SnAg in #11 by LDA -> lowest optical phonon at the zone centre (negative if imaginary) 50.31 cm⁻¹
Cd3MgS2Se2 in #160, external pressure of 4.5 GPa by PBEsol -> lowest optical phonon at the zone centre (negative if imaginary) 20.57 cm⁻¹
Zr2Ta2SiGe in Imma, -1% biaxial strain in the (001) plane by PBEsol -> lowest optical phonon at the zone centre (negative if imaginary) 58.90 cm⁻¹
ZrHfO4 in #115, shear strain of +1.5% between the [001] and [110] directions by PBEsol -> lowest optical phonon at the zone centre (negative if imaginary) 98.90 cm⁻¹, mean lattice thermal conductivity at 300 K 3.830 W/(m K), lattice thermal conductivity across the c axis at 300 K 4.183 W/(m K), lattice thermal conductivity along the c axis at 300 K 3.124 W/(m K), mean lattice thermal conductivity at 300 K with a single isotope of each element 3.835 W/(m K)
Sc2MgSe4 in R3m by r2SCAN -> lowest optical phonon at the zone centre (negative if imaginary) 47.37 cm⁻¹, mean electronic relative permittivity 6.509, long-wavelength refractive index (mean over directions) 2.551
KLiCu2Br4 in I222, +1% uniaxial strain along [010], other dimensions held by CHGNet 0.3.0 (machine-learned potential) -> lowest optical phonon at the zone centre (negative if imaginary) -35.22 cm⁻¹
Au2RbK2CsP2 in #6, biaxial ε∥ = -2%, (001) plane by PET-MAD-S 1.6 (machine-learned potential) -> lowest optical phonon at the zone centre (negative if imaginary) 50.13 cm⁻¹
AlGa2InO6 in #148 by MACE-MPA-0 (machine-learned potential) -> lowest optical phonon at the zone centre (negative if imaginary) 102.8 cm⁻¹
SnHgS2 in P3m1 by PET-OMAD-S (machine-learned potential) (remark: doubtful: it relaxed to a cell whose proportions differ from the given one's by over 8%) -> lowest optical phonon at the zone centre (negative if imaginary) 15.91 cm⁻¹
CsMg4PAs2 in P4/mmm, -2% biaxial strain in the (100) plane by HSE06 -> lowest optical phonon at the zone centre (negative if imaginary) 45.63 cm⁻¹
GaAgSe2O8 in #12 by PET-MAD-S 1.6 (machine-learned potential) -> lowest optical phonon at the zone centre (negative if imaginary) 45.20 cm⁻¹
AlGa2PSb2 in #156 by PBEsol -> lowest optical phonon at the zone centre (negative if imaginary) 42.42 cm⁻¹
CaAg2SiTe4 in #121 by MACE-MPA-0 (machine-learned potential) -> lowest optical phonon at the zone centre (negative if imaginary) 32.60 cm⁻¹
CoMoN2 in P63/mmc by SevenNet-0 (machine-learned potential) -> lowest optical phonon at the zone centre (negative if imaginary) -168.5 cm⁻¹
CsBr in #194 by HSE06 -> lowest optical phonon at the zone centre (negative if imaginary) 36.40 cm⁻¹
Ga2AlP2As in P3m1 by PBEsol+D3(BJ) -> lowest optical phonon at the zone centre (negative if imaginary) 63.93 cm⁻¹